Calculated properties

crystal; symmetry; method; result
NbCsS3; P6_3mc; r2SCAN+rVV10; "theoretical density 3.87 g/cm^3; formation energy ΔE_cp relative to the most competing phases 21 meV per atom; energy of cohesion 4.67 eV per atom"
AlGaS3; C2/m; r2SCAN+D4; "theoretical density 3.42 g/cm^3; formation energy ΔE_cp relative to the most competing phases 28 meV per atom"